Calculated properties

PBEsol predicts that In5As2Sb3 (Imm2) has a cell volume of 638.5 Å³ and a number of formula units Z of 2. HSE06 gives ZnInAsTe (R3m) a unit-cell volume (hexagonal axes) of 344.7 Å³, a number of atoms in the cell of 12 and a volume per atom of 28.73 Å³.